DFT results

PtSe<sub>3</sub>TeZr (P3m1)
functional: rVV10
lowest optical phonon at the zone centre (negative if imaginary): 27.73 cm⁻¹

As<sub>4</sub>PdRh<sub>3</sub>Sr<sub>2</sub> (P-4m2)
functional: r2SCAN meta-GGA
resistivity times mean free path along worst axis: 36.2 ×10⁻¹⁶ Ω m²

Zn_Ga at the Ag(110)/GaAs(110) interface, sheet concentration of 2.2×10¹⁴ atoms/cm²
functional: r2SCAN meta-GGA
remark: an idealized interface; this method failed its lab check on Si and Ge
electron barrier: 0.61 eV
hole barrier: 0.35 eV

La<sub>2</sub>Rb<sub>3</sub>Te<sub>6</sub>U (C2/m)
functional: r2SCAN+rVV10 shifted to the HSE06 gap
refractive index at 589 nm (nearly perpendicular to the ab plane): 2.34
refractive index at 589 nm (along b): 2.38
refractive index at 589 nm (at 5° from a): 2.38